According to r2SCAN with HSE06 band edges, Zr2Ga on SiGe(110) (remark: this method failed its lab check) has an n-type Schottky barrier height of 0.49 eV and a p-type Schottky barrier height of 0.55 eV.
At the r2SCAN+U level, TlPbPuBr6 (P-31c, #163) shows a spontaneous magnetization of 0.16 T.
According to r2SCAN+rVV10, C26H24Cl6Ga2P2 (P-1, #2) has a formation energy relative to the convex hull of 112 meV per atom, a cohesive energy of 4.83 eV/atom and a mass per unit volume of 1.69 g/cm3.
At the r2SCAN meta-GGA level, Pb4Mg2Se5Te (P-3m1, #164) shows an average electron effective mass of 0.26 m_0.
According to DFT (PBEsol), Li5SbO4 (C2/m, #12) has a volume per atom of 11.1 Å³/atom.
At the HSE06 hybrid DFT level, Na4PmTb3Te8 (R-3m, #166) (remark: 4f levels left out) shows a computed E_g of 1.73 eV.
According to PET-OMAD-S (machine-learned potential), Ti4InC2As (P-6m2, #187) has a lowest ω_opt(Γ) (< 0 if imaginary) of 75.89 1/cm.
At the HSE06 hybrid DFT level, CaTi4O8 (P-1, #2) shows a computed E_g of 1.61 eV.
According to r2SCAN+rVV10 shifted to the HSE06 gap, C18H12F3NO3 (P-1, #2) has a direct absorption onset at α = 1 μm⁻¹ of 3.62 eV, a computed absorption onset energy minus bandgap of 0.02 eV, a direct absorption onset at α = 10 μm⁻¹ of 3.65 eV, a direct contribution to the absorption coefficient at 589 nm of 0.00 per μm and an ideal solar cell efficiency for a 0.5 μm thick absorber with direct absorption only of 0.8 %.
At the SG4 level, Zr2WRu3Si3 (Amm2, #38) shows a mean density of states in a window of roughly ±0.2 eV centred on E_F of 0.571 states/eV per atom.
According to r2SCAN+rVV10, Zr5Ta (P-62m, #189) has a heat of formation of 0.10 eV/atom.
According to r2SCAN+U+rVV10, RbV2Br6 (C2/m, #12) has a Rb 4p orbital occupancy per atom of 6.0, a mean energy of the filled rubidium 4p states measured from the Fermi level of -10.70 eV, a V 3d orbital occupancy per atom of 3.5, a mean energy of the filled vanadium 3d states measured from the Fermi level of -1.77 eV, a Br 4p orbital occupancy per atom of 5.5 and a mean energy of the filled bromine 4p states measured from the Fermi level of -3.05 eV.